DFT results

r²SCAN run on Fr3Ru2O8 (space group R-3m) finished: mean Bader charge (Fr) = 0.92 e, mean Bader charge (Ru) = 2.15 e, mean Bader charge (O) = -0.88 e
r²SCAN run on Mg3Ni4In2 (space group P-3m1) finished: mean Bader charge (Mg) = 1.56 e, mean Bader charge (Ni) = -1.03 e, mean Bader charge (In) = -0.27 e